Calculated properties

Compound & Symmetry & System & Theory & Remark & Result \\
\hline
Ba2Hf3O8 & C2/m, monoclinic & Ba self-interstitial (Ba_i) & r²SCAN with HSE06 band edges & - & N_unpaired (q = +2) 0.00; N_unpaired (q = +1) 1 \\
C6H12N2O4 & P21, monoclinic & - & r²SCAN+rVV10 & - & VB1–VB2 splitting 0.00 eV \\
L12 Pt3Pb & Pm-3m & - & r²SCAN & - & shear modulus G 46.8 GPa; Young's modulus (Y) 130 GPa; Poisson ratio 0.39; ρ 19.2 g/cm3; bulk modulus (K) 192 GPa; universal anisotropy 0.37 \\
O6PdSe2 & P21/c, monoclinic & (011) slab, O termination above Se and O, from the bulk band edges & r²SCAN & - & surface ionisation energy 8.57 eV \\
tetragonal scheelite bismuth orthovanadate & I41/a, tetragonal & Sn dopant on a Bi site (Sn_Bi), optimal growth conditions for forming the defect & r²SCAN with HSE06 band edges & - & defect formation enthalpy with the Fermi energy at midgap 0.97 eV \\
Al4GeHfO10 & Amm2, orthorhombic & - & PBE0+SOC & - & calculated minimum vertical band gap 6.612 eV \\
B substituting for Si at the NiSi(101)/Si(111) interface & - & 1.95 × 10¹⁴ atoms per square centimeter & HSE06 & the Fermi level reaches a band edge; an idealized interface; the same calculation in r2SCAN failed its lab check & electron barrier change due to interface doping, Φ_Bn(doped) − Φ_Bn(clean) 0.61 eV \\
Fm-3m Rb2PbCl6(110) on I-42d CuGaS2(110) & - & - & r²SCAN+rVV10 & - & interfacial work of separation 0.637 J/m2; shortest film–substrate distance 2.19 Å; interface dipole 1.04 eV \\
Al5Sb3Te3 & Pmm2, orthorhombic & evaluated at temperature T = 600 K & r²SCAN+rVV10 & - & κ_L 3.5 W/m-K; monoisotopic lattice thermal conductivity 3.6 W/m-K; κ_ph with boundary scattering for 100 nm grains 2.5 W/m-K; thermal diffusivity α (lattice only) 2.7 mm²/s; volumetric specific heat at constant volume 1.32 MJ/(m³ K); anharmonic phonon linewidth as a percentage of phonon frequency (weighted by heat capacity) 1.3 \\
AsSiTe3 & R-3, rhombohedral & - & r²SCAN+rVV10 & - & shear modulus G 16 GPa; Young's modulus (Y) 41 GPa \\
As3BiP2Y6 & C2/m, monoclinic & - & r²SCAN+rVV10 & - & R(450 nm) 35 %; R(550 nm) 35 %; R(633 nm) 37 %; R(650 nm) 37 % \\
K2ZnP2O7 & P42/mnm & - & r²SCAN & - & mean onsite force constant of the potassium atoms 48 N/m; mean onsite force constant of the zinc atoms 184 N/m; mean onsite force constant of the phosphorus atoms 1012 N/m; mean onsite force constant of the oxygen atoms 350 N/m \\
Ca2Pd5Zn12 & R-3m, rhombohedral & - & r²SCAN & - & L* (CIELAB colour) 88; CIELAB a* (+ red, − green) 0.00; colour coordinate b* 8; metric chroma C*_ab 8 \\
La2NNiPt & P4/mmm, tetragonal & - & r²SCAN & - & volume magnetization μ_0M 0.057 T; spin polarization ratio at the Fermi level -11 % \\
Ca2InO6Sb & C2/m, monoclinic & (100) in-plane biaxial strain of +0.8% & PBEsol & - & V/N 12.8 Å3/atom \\
hexagonal InGaO3 (11-20)/tetragonal ZnSnP2 (101) stack & - & - & r²SCAN+rVV10 & - & interfacial work of separation 1.37 J/m2; shortest film–substrate distance 1.62 Å; interface dipole -0.468 eV \\
AgPO3 (silver metaphosphate) & P21/c, monoclinic & (10-1) slab, O termination above Ag, PO2, O and P & r²SCAN & - & calculated surface band gap 2.31 eV \\
tetragonal TiAl3 (001)/rhombohedral CuGaO2 (01-12) stack & - & - & r²SCAN+rVV10 & this method failed a lab check: work of separation & interfacial work of separation 2.06 J/m2 \\
Al5As6In & P3m1, trigonal & - & PET-OMat-S (machine-learned potential) & - & enthalpy of formation -0.42 eV atom⁻¹ \\
IrF5 (iridium pentafluoride) & C2/c, monoclinic & - & r²SCAN+rVV10 shifted to the HSE06 gap & - & n(0) 2.00; electronic part of the relative permittivity (ε_el) 4.01; n(589 nm) 2.00; birefringence in the long-wavelength limit 0.141; birefringence at 589 nm 0.470; direct absorption onset at α = 1 μm⁻¹ 1.82 eV \\
ordered K0.5Rb0.5AlSe2 & Pm, monoclinic & - & HSE06 & - & calculated minimum vertical band gap 3.760 eV \\
VCo9Al2 & P4/mmm & - & r²SCAN & - & V_zz(V) 0.19 ×10²¹ V/m²; EFG asymmetry (V) 0.00; unsigned quadrupole coupling constant (QCC) of V 0.244 MHz; highest V NQR frequency 0.052 MHz; V_zz(Al) -0.03 ×10²¹ V/m² \\
Ag3S8SnY3 & R-3m, rhombohedral & holes & HSE06+SOC & - & max. power factor/τ (T = 300 K) 22 ×10¹⁰ W/(m K² s); max. power factor/τ (T = 600 K) 41 ×10¹⁰ W/(m K² s); max. power factor/τ (T = 900 K) 60 ×10¹⁰ W/(m K² s) \\
Al2B2Ni3 & Cmmm, orthorhombic & - & r²SCAN & - & average imaginary part of the interband relative permittivity (800–2500 nm) 21 \\